DFT results

AlFe<sub>3</sub>Zr<sub>2</sub> (space group #194) / r²SCAN / unit cell volume 183.1 Å³ / number of formula units Z 2
Ti11Mn8SnH8 (space group C2/m) / r²SCAN / unit cell volume 663.0 Å³ / number of atoms in the cell 56 / volume per atom 11.84 Å³
In<sub>2</sub>IrCa (space group #63) / SevenNet-l3i5 (machine-learned potential) / unit cell volume 368.1 Å³ / number of atoms in the cell 16
discandium carbide (space group #164) / MS-PBEl / unit cell volume 55.52 Å³ / number of atoms in the cell 3
TiMn<sub>3</sub>O<sub>8</sub> (space group #166) / r2SCAN+U+rVV10 / unit cell volume (hexagonal axes, Z = 3) 384.5 Å³ / volume per atom 10.68 Å³
ScBr<sub>2</sub>I (space group #12) / r2SCAN+D3(BJ) / unit cell volume (Z = 4) 532.6 Å³
Rh5Sn3 (space group Cmmm) / r²SCAN / unit cell volume 255.5 Å³ / number of formula units Z 2 / volume per atom 15.97 Å³
Ta3C2As (space group P63/mmc) / PET-OMat-S (machine-learned potential) / unit cell volume (Z = 2) 159.2 Å³